Calculated properties

Antisite S on the Br sublattice in BiCdS2Br (No. 12) (in the growth environment that most promotes this defect) was studied in r2SCAN with HSE06 band edges, where its ΔEf(q = +3) with the Fermi energy at the VBM equals -1.04 eV, its ΔEf(q = +1) with the Fermi energy at the VBM equals 0.73 eV and its ΔEf(q = -1) with the Fermi energy at the VBM equals 2.03 eV.
A Cd dopant on a Cs site in orthorhombic Cs2SO4 (Wyckoff 4c, x = 0.33, y = 0.25, z = 0.91, in the chemical potential limit that most favors the defect) was studied in r2SCAN with HSE06 band edges, where its ΔEf(q = +1) with the Fermi energy at the VBM equals -1.56 eV, its ΔEf(q = 0) with the Fermi energy at the VBM equals 1.90 eV, its ΔEf(q = -1) with the Fermi energy at the VBM equals 5.16 eV and its ΔEf(q = -2) with the Fermi energy at the VBM equals 12.51 eV.
A Mg dopant on an Al site in La3ZnAlS7 (No. 173) (in the growth environment that most promotes this defect) was studied in r2SCAN with HSE06 band edges, where its ΔEf(q = +1) with the Fermi energy at the VBM equals 1.51 eV, its ΔEf(q = 0) with the Fermi energy at the VBM equals 1.97 eV and its ΔEf(q = -1) with the Fermi energy at the VBM equals 2.46 eV.
Within r2SCAN+rVV10 with HSE06 band edges, antisite As on the P sublattice in In2AsP (No. 115) (in the growth environment that most promotes this defect) is found to have a ΔEf(q = 0) with the Fermi energy at the VBM of -0.04 eV.